First-principles data

| compound | symmetry | lab value | method | result |
|---|---|---|---|---|
| NaCl-type lanthanum monosulfide | - | resistivity 30 μΩ cm (NaCl type) | GGA-PBEsol | intrinsic resistivity at 300 K 14.5 μΩ-cm |
| Lu$_2$SbS$_3$I$_3$ | P2$_1$/m, No. 11 | - | HSE06 | calculated direct gap E$_g$^dir 2.46 eV |